Calculated properties

PET-MAD-S 1.6+D3(BJ) (machine-learned potential) predicts that neutral V_Ag in silver cadmium iodide (I-42m) (35-atom cell, from the pure elements) has an E_f of 0.28 eV. r²SCAN gives neutral V_O in La2NiSnO6 (P21/c) (O-rich) an E_f of 4.71 eV.